DFT results

tetragonal HfZn₂Ga (P4/mmm) / r2SCAN meta-GGA / imaginary part of the interband dielectric function at 0.5 eV 17 / imaginary part of the interband dielectric function at 0.75 eV 18 / imaginary part of the interband dielectric function at 1 eV 18 / imaginary part of the interband dielectric function at 1.25 eV 18 / imaginary part of the interband dielectric function at 1.5 eV 16 / imaginary part of the interband dielectric function at 2 eV 16
monoclinic Y₂RuSn₂ (C2/m) / r2SCAN meta-GGA / imaginary part of the interband dielectric function at 0.5 eV 34 / imaginary part of the interband dielectric function at 0.75 eV 26 / imaginary part of the interband dielectric function at 1 eV 28 / imaginary part of the interband dielectric function at 1.25 eV 25 / imaginary part of the interband dielectric function at 1.5 eV 22 / imaginary part of the interband dielectric function at 2 eV 17
LaRh2SbP (P4/nmm) / r2SCAN meta-GGA / imaginary part of the interband dielectric function at 3 eV 12 / imaginary part of the interband dielectric function at 5 eV 7.7
tetragonal TbOs₂Si₂ (I4/mmm) / r2SCAN meta-GGA / imaginary part of the interband dielectric function at 0.5 eV 46 / imaginary part of the interband dielectric function at 0.75 eV 32 / imaginary part of the interband dielectric function at 1 eV 23 / imaginary part of the interband dielectric function at 1.25 eV 16 / imaginary part of the interband dielectric function at 1.5 eV 12 / imaginary part of the interband dielectric function at 2 eV 7.7